Simulation summary

compound, symmetry, case, functional, remark, result
Cl6CoIrK, C2, -, r²SCAN+U+rVV10, -, EFG Vzz (K) -1.61 ×10²¹ V/m²; EFG asymmetry parameter η at the K site 0.02; K NQCC (absolute value) 2.34 MHz; highest-frequency K NQR line 1.17 MHz; EFG Vzz (Co) 8.69 ×10²¹ V/m²; EFG asymmetry parameter η at the Co site 0.07
AuGaLaMg2 (101) surface, I4mm, "terminated by Mg over Au and, on the other side, terminated by La over Mg", r2SCAN, -, average surface energy of the two slab faces 1.09 J m-2; tensile surface stress averaged over both faces and all in-plane directions -0.4 N/m
Ca2Bi2O2S3, C2/m, "(001) surface, ending in half a plane of S over Bi, from the bulk band edges", r2SCAN, -, surface electron affinity (EA) 3.12 eV
SrGe2I6, C2/m, -2% biaxial strain in the (001) plane, r²SCAN+rVV10, -, lattice parameter along the a axis 18.24 Å; cell parameter along the b axis 4.292 Å; lattice parameter c 9.064 Å; density ρ 4.748 g cm⁻³; ⟨dNN⟩ 3.024 Å; shortest center-to-vertex distance in the I coordination polyhedron 2.960 Å
GaNbS2, P-6m2, -, r2SCAN, -, reflectance trough wavelength 640 nm; reflectivity at the dip 30 %
a-Al50N50 (at.%), -, "Zr substitutional on Al, mean over sites", HSE06, this method failed its lab check in oxides; a learned potential made the glass; the carrier often lies away from the defect, (1−/1+) transition level above the valence band 3.03 eV; (1−/1+) transition level below the conduction band 0.49 eV
Ruddlesden–Popper O10Ru3Sr4, Cmce, -, r2SCAN, -, mean onsite force constant of the strontium atoms 102 N/m; mean onsite force constant of the ruthenium atoms 444 N/m; mean onsite force constant of the oxygen atoms 160 N/m
3C-SiC with a Dy2Si2O7 overlayer, -, -, dielectric-dependent PBE0, a learned potential made the glass; this method failed its lab check; 4f levels left out, computed electronic band gap of the insulating layer 7.259 eV
Co3RhRu2, Pmm2, -, r2SCAN, doubtful: two programs disagree under PBEsol, net spin moment 1.17 μB per atom
O13P3V3Zn, P21, -, HSE06, -, computed smallest direct gap 2.32 eV
Ir2La2Mn, Immm, -, r2SCAN, -, net spin moment 0.00 μB per atom
Ca2CuO2Br2, I4/mmm, -, r²SCAN+rVV10, -, net spin moment 0.00 μB per atom